{"compound": "Au5Sn with Pd on 10 of 20 Au sites", "method": "DFT (r2SCAN)", "ΔV/V on formation from the elements [%]": -6.76, "formation enthalpy [eV/atom]": -0.274, "energy above competing phases [eV/atom]": 0.052}